According to DFT-r2SCAN, GaCr2Se4 (space group Fd-3m, #227) has a reflectance trough wavelength of 450 nm and a R at the reflectance dip of 25 %.
At the DFT-r2SCAN level, Mg8IrAg2 (space group C2/m, #12) shows a reflectance trough wavelength of 620 nm and a R at the reflectance dip of 62 %.